According to GGA-PBEsol, AlNbO4 [I-4m2] has a conventional cell volume of 136.9 Å³ and a number of formula units Z of 2.

At the r²SCAN level, tetragonal Sr5Cu2N4 [P4/ncc, #130] shows a volume of the unit cell of 930.6 Å³ and a number of atoms in the cell of 44.

At the r2SCAN+SOC level, ZrAgAl [Cmcm] shows a unit cell volume (12 atoms) of 221.0 Å³ and a volume per atom of 18.41 Å³.

According to r²SCAN, rhombohedral Na7BiO6 [R3, #146] has a cell volume (hexagonal axes) of 572.1 Å³, a number of atoms in the cell of 42 and a volume per atom of 13.62 Å³.

According to PET-OMAD-S (machine-learned potential), orthorhombic PbZn4Te5 [Imm2, #44] has a volume of the unit cell of 617.3 Å³ and a number of formula units Z of 2.

According to r²SCAN, monoclinic Pd2CdSi [P2_1, #4] has a conventional cell volume (Z = 2) of 126.1 Å³.

According to PET-OMat-S (machine-learned potential), Cu3Au-type MnNi3 has a unit cell volume of 44.99 Å³ and a number of formula units Z of 1.

According to r²SCAN, monoclinic LaErS3 [P2_1/m, #11] has a unit cell volume of 941.2 Å³ and a number of atoms in the cell of 40.